First-principles data

compound  space group  experiment  method  result
C6H4Cl3CsN2O3  P21/m  -  r2SCAN+rVV10 shifted to the HSE06 gap  refractive index n along [010] at λ = 589 nm 1.62; 589 nm refractive index along an indicatrix axis inclined at 23° to a 1.90; refractive index (589 nm, 36° from c) 1.91
Ca2Al2O5  Fmmm  -  r2SCAN shifted to the HSE06 gap  a-axis refractive index at 589 nm 1.76; refractive index n along [010] at λ = 589 nm 1.77; refractive index along the c axis at 589 nm 1.78
RbK2LuV2O8  P-3m1  -  r2SCAN shifted to the HSE06 gap  refractive index perpendicular to the c axis at 589 nm 1.86; refractive index along the c axis at 589 nm 1.93
Ag4I2BrCl  I-42m  -  r2SCAN+rVV10 shifted to the HSE06 gap  refractive index perpendicular to the c axis at 589 nm 2.36; refractive index along the c axis at 589 nm 2.18
sodium vanadium molybdenum oxide (NaVMo2O8)  C2/m  -  r2SCAN+U shifted to the HSE06 gap  refractive index (589 nm, 20° from c) 2.07; 589 nm refractive index along an indicatrix axis inclined at 18° to a 2.10; refractive index n along [010] at λ = 589 nm 2.13
Ca2PBr  R-3m  -  r2SCAN+rVV10 shifted to the HSE06 gap  refractive index perpendicular to the c axis at 589 nm 2.52; refractive index along the c axis at 589 nm 2.42
ThWO4(TeO3)  P21/c  -  r2SCAN shifted to the HSE06 gap  refractive index (589 nm, 6° from c) 2.15; index of refraction at 589 nm approximately perpendicular to the bc-plane 2.23; refractive index n along [010] at λ = 589 nm 2.25
SrPt(BO3)2  R-3  -  r2SCAN shifted to the HSE06 gap  refractive index perpendicular to the c axis at 589 nm 2.10; refractive index along the c axis at 589 nm 1.88
C8H10O3  P-1  -  r2SCAN+rVV10 shifted to the HSE06 gap  589 nm refractive index along an indicatrix axis inclined at 46° to a 1.51; refractive index at 589 nm for light polarized at 49° to b 1.75; refractive index at 589 nm for light polarized at 52° to b 1.76
thallium silver uranium bromide (Tl2AgUBr8)  P2/m  -  r2SCAN+U shifted to the HSE06 gap  refractive index n along [010] at λ = 589 nm 2.18; refractive index (589 nm, 34° from c) 2.06; 589 nm refractive index along an indicatrix axis inclined at 40° to a 2.22
Cs(O2)4  Immm  -  r2SCAN+rVV10 shifted to the HSE06 gap  a-axis refractive index at 589 nm 3.29; refractive index n along [010] at λ = 589 nm 7.50; refractive index along the c axis at 589 nm 1.72
cadmium orthovanadate (Cd3V2O8)  Cmce  -  r2SCAN shifted to the HSE06 gap  a-axis refractive index at 589 nm 2.16; refractive index n along [010] at λ = 589 nm 2.10; refractive index along the c axis at 589 nm 2.13
ilmenite cadmium metastannate  -  -  r2SCAN shifted to the HSE06 gap  refractive index perpendicular to the c axis at 589 nm 2.06; refractive index along the c axis at 589 nm 2.03
BaGdCuO2(BO3)  P4bm  -  r2SCAN shifted to the HSE06 gap  refractive index perpendicular to the c axis at 589 nm 2.23; refractive index along the c axis at 589 nm 1.87
MgGa2GeO6  C2/c  -  r2SCAN shifted to the HSE06 gap  589 nm refractive index along an indicatrix axis inclined at 5° to a 1.77; refractive index n along [010] at λ = 589 nm 1.79; refractive index n for 589 nm light polarised almost normal to the a–b plane 1.82
CaHAsO4  P2/c  CaHAsO4 (weilite, P-1): refractive index 1.688 (at 589 nm)  r2SCAN shifted to the HSE06 gap  refractive index (589 nm, 36° from c) 1.69; refractive index n along [010] at λ = 589 nm 1.73; 589 nm refractive index along an indicatrix axis inclined at 36° to a 1.76